{"formula": "C28H28CoN2O12", "sg": "P-1", "xc": "r2SCAN+rVV10 shifted to the HSE06 gap", "refractive index at 589 nm (at 21° from a)": 1.57, "refractive index at 589 nm (at 44° from b)": 1.86, "refractive index at 589 nm (at 46° from c)": 1.97}
{"formula": "Ti2VO5", "sg": "C2/c", "xc": "r2SCAN+U", "rms displacement along one axis at 0 K (Ti) [Å]": 0.040, "rms displacement along one axis at 0 K (V) [Å]": 0.039, "rms displacement along one axis at 0 K (O) [Å]": 0.054}
{"formula": "Sc4AsTe3 (201)", "sg": "Cmmm", "case": "Sc termination above Sc2AsTe3", "xc": "DFT (r2SCAN)", "surface energy [J/m2]": 0.43}
{"formula": "Ca3In2P4", "sg": "Pnnm", "case": "electron carriers", "xc": "HSE06 with spin–orbit coupling", "Seebeck coefficient at 300 K (doping 1e+18 per cm³) [μV/K]": -465, "Seebeck coefficient at 300 K (doping 1e+19 per cm³) [μV/K]": -274, "Seebeck coefficient at 300 K (doping 1e+20 per cm³) [μV/K]": -115, "Seebeck coefficient at 300 K (doping 1e+21 per cm³) [μV/K]": -19}
{"formula": "Ag2Cr2AsS6", "sg": "C2/m", "xc": "r2SCAN and PBEsol+U", "static permittivity": 16.9}
{"formula": "BaDyCo4O7", "sg": "Cmc21", "xc": "r2SCAN+U", "remark": "4f levels left out", "energy above hull [meV/atom]": 11, "density [g/cm³]": 6.03, "net moment without 4f moments [μB per formula unit]": 0.00}
{"formula": "RbZnInAs2", "sg": "C2/m", "xc": "r2SCAN+rVV10", "energy above hull [meV/atom]": 26, "cohesive energy [eV/atom]": 2.72, "density [g/cm³]": 4.83}
{"formula": "Ba2Pd3Au", "sg": "R-3m", "xc": "DFT (r2SCAN)", "field gradient Vzz (Ba) [×10²¹ V/m²]": 1.25, "field gradient's asymmetry (Ba)": 0.00, "quadrupole coupling size (Ba) [MHz]": 7.14, "highest NQR line (Ba) [MHz]": 3.57, "field gradient Vzz (Pd) [×10²¹ V/m²]": -12.3, "field gradient's asymmetry (Pd)": 0.14}
{"formula": "TiAlN", "sg": "I-4m2", "xc": "PET-MAD-S 1.6 (machine-learned potential)", "energy of formation [eV/atom]": -0.90}
{"formula": "SrAcCrO4", "sg": "I4mm", "xc": "r2SCAN+U", "electron density of states mass [m_e]": 0.60, "effective density of conduction states at 300 K [per cm³]": 1.2e+19, "distance to the next conduction band of its spin [eV]": 0.22, "hole mass [m_e]": 4.2, "hole density of states mass [m_e]": 7.0, "effective density of valence states at 300 K [per cm³]": 4.6e+20}
{"formula": "Ba3Mn2IrO9", "sg": "R-3m", "xc": "DFT (r2SCAN)", "energy above hull [meV/atom]": 29, "cohesive energy [eV/atom]": 5.34, "density [g/cm³]": 7.14, "formation energy with spin-orbit coupling [eV/atom]": -2.335}
{"formula": "In2N", "sg": "P63mc", "xc": "DFT (PBEsol)", "lowest optical phonon at the zone centre (negative if imaginary) [cm⁻¹]": 34.95}
{"formula": "In2AlAsSe3", "sg": "Cm", "case": "absolute temperature 300 K", "xc": "r2SCAN+rVV10", "lattice thermal conductivity [W/(m K)]": 4.7, "isotopically pure lattice thermal conductivity [W/(m K)]": 4.8, "lattice thermal conductivity in 100 nm grains [W/(m K)]": 3.0, "lattice thermal diffusivity [mm²/s]": 3.3, "isochoric heat capacity [MJ/(m³ K)]": 1.42, "heat capacity weighted anharmonic linewidth percent of frequency": 1.0}
{"formula": "AlB2-type YSi2", "case": "+3.6% axial strain in the [1-100] direction", "xc": "SevenNet-0 (machine-learned potential)", "remark": "without LO-TO splitting", "top optical phonon [cm-1]": 340}
{"formula": "Sr3GaO", "sg": "Pm-3m", "xc": "HISS", "density of states within about 0.4 eV of the Fermi level [states/eV per atom]": 0.538}
{"formula": "Ta2Co2AlSb (100)", "sg": "I-42d", "case": "treated as non-magnetic", "xc": "r2SCAN+rVV10", "surface energy [J/m2]": 2.88}
{"formula": "Hf2Ti2CN3", "sg": "P-3m1", "xc": "DFT (PBEsol)", "lowest optical phonon at the zone centre (negative if imaginary) [cm⁻¹]": 113.3, "resistivity from phonons at 300 K (in the basal plane) [μΩ cm]": 36.23, "resistivity from phonons at 300 K (along c) [μΩ cm]": 13.49, "electron-phonon coupling constant λ": 0.438, "electrons' mean free path at 300 K [nm]": 6.349}
{"formula": "AgCrP2S6", "sg": "P2/c", "case": "+2.4% uniaxial strain along [001]", "xc": "HSE12s", "remark": "not the ground state", "largest spin moment on one atom [μB]": 3.141}
{"formula": "Nb6InBi (210)", "sg": "Pm-3", "xc": "DFT (r2SCAN)", "surface energy [J/m2]": 1.89}
{"formula": "trirutile Cr2WO6", "xc": "r2SCAN+U", "field gradient Vzz (Cr) [×10²¹ V/m²]": -0.139, "field gradient's asymmetry (Cr)": 0.18, "quadrupole coupling size (Cr) [MHz]": 0.504, "highest NQR line (Cr) [MHz]": 0.253, "field gradient Vzz (W) [×10²¹ V/m²]": -10.0, "field gradient's asymmetry (W)": 0.66}
{"formula": "TaTiRu3", "sg": "Cmcm", "xc": "PET-MAD-S 1.6 (machine-learned potential)", "shear modulus (Hill average) [GPa]": 101.9, "Young's modulus (Hill average) [GPa]": 260.4, "Poisson's ratio (Hill average)": 0.278, "longitudinal speed of sound in a polycrystal [km/s]": 5.305, "transverse speed of sound in a polycrystal [km/s]": 2.943, "elastic Debye temperature [K]": 395.6}
{"formula": "LaNiCuGa", "sg": "R3m", "case": "-3% axial strain in the [1-100] direction", "xc": "DFT (PBEsol)", "lowest optical phonon at the zone centre (negative if imaginary) [cm⁻¹]": 83.58}
{"formula": "CeTh2O6", "sg": "P-3m1", "xc": "r2SCAN shifted to the HSE06 gap", "refractive index at long wavelengths": 2.16, "electronic permittivity": 4.68, "refractive index at 589 nm": 2.24, "birefringence at long wavelengths": 0.007, "birefringence at 589 nm": 0.014, "Abbe number": 20}
{"formula": "CsNiI3 (11-20)", "sg": "P63/mmc", "case": "I termination above CsNiI, from the bulk band edges", "xc": "r2SCAN+U+rVV10", "surface ionization energy [eV]": 5.91}
{"formula": "Hf2AlSi2 (100)", "sg": "Immm", "case": "5.7 Å thick", "xc": "DFT (r2SCAN)", "density of states within about 0.2 eV of the Fermi level [states/eV per atom]": 0.774}
{"formula": "Zn2Al2Se5", "sg": "Cmc21", "case": "As at the Se position (As_Se)", "xc": "the study of a defect in DD-RSH-CAM (with r2SCAN's lattice and size correction)", "defect's donor level by DD-RSH-CAM, below the conduction-band bottom [eV]": 2.64, "defect's acceptor level by DD-RSH-CAM, above the valence-band top [eV]": 0.68, "defect's deepest level by DD-RSH-CAM, from the nearer band edge [eV]": 0.68}
{"formula": "cubic MgS (100) covered by cubic ZrO2 (111)", "xc": "r2SCAN+rVV10", "work of separation [J/m²]": 0.582, "shortest distance across [Å]": 2.02, "interface dipole [eV]": -0.0163}
{"formula": "Ga2S3", "sg": "P21/c", "xc": "DFT (r2SCAN)", "electron mass (at 11° from a) [m_e]": 0.54, "electron mass (at 11° from the normal to the ab plane) [m_e]": 0.98, "electron mass (along b) [m_e]": 1.6}
{"formula": "MgZrIrIn", "sg": "F-43m", "case": "Sn at the In position (Sn_In)", "xc": "r2SCAN with HSE06 band edges", "transition level above valence band (+1/0) [eV]": 1.09, "transition level below conduction band (+1/0) [eV]": 0.01}
{"formula": "YPd3Ga4", "sg": "P4/mmm", "xc": "DFT (r2SCAN)", "states at the Fermi level per eV per atom of its element (Y 4d)": 0.76, "states at the Fermi level per eV per atom of its element (Pd 4d)": 0.23, "states at the Fermi level per eV per atom of its element (Ga 4s)": 0.071, "states at the Fermi level per eV per atom of its element (Ga 4p)": 0.40}
{"formula": "Mg4P6N12Te", "sg": "I-43m", "xc": "DFT (r2SCAN)", "remark": "signs depend on the cell's orientation", "piezoelectric strain coefficient (d14) [pC/N]": 3.8}
{"formula": "YPt2Pd", "sg": "P4/mmm", "xc": "DFT (r2SCAN)", "computed band gap [eV]": 0.00}